First-principles data

| Formula | Symmetry | Theory | Result |
|---|---|---|---|
| rhombohedral Mg2TiGeSe6 | R3 | hybrid DFT (HSE06) | volume of the conventional unit cell (hexagonal axes) 672.6 Å³; number of atoms in the cell 30 |
| orthorhombic YScPt4Zn6 | Immm | hybrid DFT (HSE06) | unit cell volume (Z = 2) 403.5 Å³ |
| orthorhombic dimanganese arsenide | Pnma | DFT (r2SCAN) | volume of the unit cell 184.0 Å³; number of formula units Z 4 |
| tetragonal ordered Mg0.2Hg0.4Cd0.4Te | I-4m2 | HSEsol | unit cell volume 676.4 Å³; number of atoms in the cell 20 |
| rhombohedral Rb4ScU3S8 | R-3m | r2SCAN+rVV10 | cell volume (hexagonal axes, 48 atoms) 1300 Å³ |
| hexagonal Au3Ta7O19 | P6_3/m | hybrid DFT (HSE06) | unit cell volume 700.6 Å³; number of atoms in the cell 58 |
| CsAlSeS | Ama2 | DFT-PBEsol | volume of the unit cell 560.2 Å³; number of atoms in the cell 16 |
| trigonal GaAl5P5Sb | P3m1 | PET-OMat-S (machine-learned potential) | unit-cell volume 266.3 Å³; number of formula units Z 1 |